{"compound": "Ga₂InAs₂Sb", "space_group": "P3m1", "method": "PBEsol", "volume [Å³ per atom]": 26.5}
{"compound": "GdIBr", "space_group": "R3m", "method": "r2SCAN+rVV10", "remark": "the magnetic order is undecided", "largest atomic moment [μB]": 7.35, "magnetisation [T]": 0.94, "lead of parallel spins over the best other order [meV per magnetic atom]": 1}